Computed values

We ran r²SCAN with HSE06 band edges on HfRu on top of InAlP2(001) (remark: this method failed its lab check) and found that its Schottky barrier to the conduction band is 1.08 eV and its Schottky barrier to the valence band is 1.15 eV.
When TaRu(101) on a SrMnO3(110) substrate is calculated with r²SCAN+rVV10 with HSE06 band edges (remark: this method failed a lab check: a barrier's change between two metals on one substrate), the Schottky barrier to the conduction band is 0.135 eV and the Schottky barrier to the valence band is 1.82 eV.
When Al on top of AlN(0001) is calculated with r²SCAN with HSE06 band edges (remark: this method failed its lab check), the Schottky barrier to the conduction band is 2.37 eV and the Schottky barrier to the valence band is 3.24 eV. In experiments on Al on AlN, the Schottky barrier for electrons is 1.76 eV (film).
We ran DFT-r2SCAN on Mo in place of Ni at the interface of NiSi0.5Ge0.5(010) on Si0.5Ge0.5(001) (1.62×10¹⁴ per cm²) (remark: an idealized interface; this method failed its lab check) and found that its electron Schottky barrier height is 0.55 eV and its hole Schottky barrier height is 0.05 eV.
We ran r²SCAN+rVV10 with HSE06 band edges on F-43m NiMnSb(100) on P21/c Ag2SiS3(001) (remark: this method failed a lab check: a barrier's change between two metals on one substrate) and found that its Schottky barrier to the conduction band is 1.09 eV and its Schottky barrier to the valence band is 1.42 eV.
We ran r²SCAN+rVV10 with HSE06 band edges on ZrIr3(111) on a SiC2N4(111) substrate (remark: this method failed a lab check: a barrier's change between two metals on one substrate) and found that its Schottky barrier to the conduction band is 2.73 eV and its Schottky barrier to the valence band is 2.84 eV.
We ran r²SCAN with hybrid band edges on GaN covered by a-Si0.8Ge0.2O2 (remark: a learned potential made the glass; this method failed a lab check: barrier for electrons) and found that its electron tunneling barrier is 3.099 eV.
We ran r²SCAN+rVV10 with HSE06 band edges on Sr-terminated SrHfO3(010) with an Au(001) overlayer and found that its Schottky barrier to the conduction band is 3.40 eV.
When Re on top of ZnTe(001) is calculated with r²SCAN with HSE06 band edges (remark: this method failed a lab check: a barrier's change between two contacts on one III–V crystal; this method failed a lab check: a barrier's change between two nitrides or other such compounds on Si or Ge), the Schottky barrier to the conduction band is 1.66 eV and the Schottky barrier to the valence band is 0.30 eV.
When Er3Si5 on top of AlAs(110) is calculated with r²SCAN with HSE06 band edges (remark: this method failed a lab check: a barrier's change between two contacts on one III–V crystal; this method failed a lab check: a barrier's change between two nitrides or other such compounds on Si or Ge; 4f levels left out), the Schottky barrier to the conduction band is 0.64 eV and the Schottky barrier to the valence band is 1.35 eV.
We ran r²SCAN with HSE06 band edges on TaIr on ZnO(0001) (remark: this method failed its lab check) and found that its Schottky barrier to the conduction band is 0.27 eV and its Schottky barrier to the valence band is 2.23 eV.
When TiSi2(010) (Cmcm) on a Sr3SiO(010) substrate is calculated with r²SCAN+rVV10 with HSE06 band edges (remark: this method failed a lab check: a barrier's change between two metals on one substrate), the Schottky barrier to the conduction band is 0.75 eV and the Schottky barrier to the valence band is -0.06 eV.
When 4H-SiC covered by a-Pr0.9Ti0.1O0.94N0.4 is calculated with r²SCAN with hybrid band edges (remark: a learned potential made the glass; this method failed a lab check: barrier for electrons; 4f levels left out), the electron tunneling barrier is -0.377 eV.
We ran r²SCAN+rVV10 with HSE06 band edges on YMg(100) on a MgIn2S4(100) substrate (remark: this method failed a lab check: a barrier's change between two metals on one substrate) and found that its Schottky barrier to the conduction band is 0.0255 eV and its Schottky barrier to the valence band is 2.70 eV.
We ran r²SCAN+rVV10 with HSE06 band edges on TaTe4(100) on a SrZnO2(101) substrate (remark: this method failed a lab check: a barrier's change between two metals on one substrate) and found that its Schottky barrier to the conduction band is 2.83 eV and its Schottky barrier to the valence band is 1.03 eV.
We ran r²SCAN+rVV10 with HSE06 band edges on Im-3m K(110) on I41/amd ZrSiO4(100) (remark: this method failed a lab check: a barrier's change between two metals on one substrate) and found that its Schottky barrier to the conduction band is 1.01 eV and its Schottky barrier to the valence band is 5.48 eV.